Calculated properties

crystal & space group & case & theory & result \\
\hline
KCuVCl6 & C2 & - & r²SCAN+U+rVV10 & effective valence band density of states (300 K) 4.6e+20 per cm³; VB1–VB2 splitting in the spin channel of the VBM 0.03 eV; splitting between the highest spin-up and highest spin-down valence states 0.41 eV \\
Ba3Rh7Si2 & R-3m & - & r²SCAN & imaginary dielectric function ε_2 (interband only) at 0.5 eV 61; imaginary dielectric function ε_2 (interband only) at 0.75 eV 54; imaginary dielectric function ε_2 (interband only) at 1 eV 52; imaginary dielectric function ε_2 (interband only) at 1.25 eV 37; imaginary dielectric function ε_2 (interband only) at 1.5 eV 24; imaginary dielectric function ε_2 (interband only) at 2 eV 16 \\
Sc6Rh2O & P2_1/c & - & r²SCAN & electronic density of states at the Fermi level N(E_F) 0.72 per eV per atom \\
Mn2VB4 & P1 & - & GGA-PBEsol & ΔE_f -0.6 eV/atom \\
body-centered tetragonal In & - & - & r²SCAN & average on-site IFC (In) 29 N/m \\
Mg6Ni2Ag & Immm & - & r²SCAN & reflectivity for light of wavelength 450 nm 70 %; reflectivity for light of wavelength 550 nm 68 %; reflectivity for light of wavelength 633 nm 70 %; reflectivity for light of wavelength 650 nm 70 % \\
monoclinic ZrO2 & - & F substituting for O paired with Ti substituting for Zr & HSE & E_b (positive means attraction) for E_F = E_v + E_g/2 0.11 eV; E_b (positive means attraction) for n-type limit, E_F = E_c 0.60 eV; E_b (positive means attraction) for neutral defects 1.80 eV \\
Ba2MgV2O8 & R-3m & - & r²SCAN & ΔE_f -2.9 eV/atom \\